r2SCAN run on AuBiCa (F-43m, #216) finished: temperature coefficient of resistivity at room temperature = 0.35 % per K, electrical resistivity at 77 K = 7.6 uOhm cm, ρ_wire (8 nm, 300 K, best of three axes) = 160 uOhm cm, current-weighted MFP at room temperature = 28 nm, transport relaxation time τtr (Drude model, 300 K) = 45 fs, κe (Wiedemann–Franz, 300 K) = 20 W/m-K
r2SCAN run on Pd2Si (I4/mmm) finished: temperature coefficient of resistivity at room temperature = 0.37 % per K, electrical resistivity at 77 K = 1.0 uOhm cm, ρ_wire (8 nm, 300 K, best of three axes) = 13 uOhm cm, current-weighted MFP at room temperature = 20 nm, transport relaxation time τtr (Drude model, 300 K) = 15 fs, κe (Wiedemann–Franz, 300 K) = 120 W/m-K
r2SCAN run on PdTh2 (I4/mcm, #140) finished: temperature coefficient of resistivity at room temperature = 0.34 % per K, electrical resistivity at 77 K = 11 uOhm cm, ρ_wire (8 nm, 300 K, best of three axes) = 66 uOhm cm, current-weighted MFP at room temperature = 3.1 nm, transport relaxation time τtr (Drude model, 300 K) = 6.5 fs, κe (Wiedemann–Franz, 300 K) = 14 W/m-K
r2SCAN run on B2CPt2Y (I4/mmm, #139) finished: temperature coefficient of resistivity at room temperature = 0.39 % per K, electrical resistivity at 77 K = 6.7 uOhm cm, ρ_wire (8 nm, 300 K, best of three axes) = 58 uOhm cm, current-weighted MFP at room temperature = 3.5 nm, transport relaxation time τtr (Drude model, 300 K) = 3.9 fs, κe (Wiedemann–Franz, 300 K) = 16 W/m-K